Calculated properties

formula  theory  vibrational zero-point energy at the r2SCAN+U level [meV atom⁻¹]  vibrational contribution to the entropy at T = 298 K from r2SCAN with a Hubbard U correction [J/(mol K)]  harmonic lattice specific heat at T = 298 K at the r²SCAN+U level [J/(mol K)]  experimental value
α-Cu(IO3)2  harmonic phonons (r2SCAN+U, with PBEsol+U's Born charges)  62.7  212.4  174.6  Cu(IO3)2 (phase not stated): standard entropy 218 J/(mol K) (298 K)